First-principles data

r2SCAN meta-GGA predicts that Ba3Ca4Au4 (space group Immm, #71) has a heat of formation of -0.62 eV atom⁻¹.
HSE06 hybrid DFT predicts that CrB (space group Cmcm, #63) has a heat of formation of -0.10 eV atom⁻¹. Experimentally, it has a formation enthalpy of -75.3 kJ/mol (298.15 K).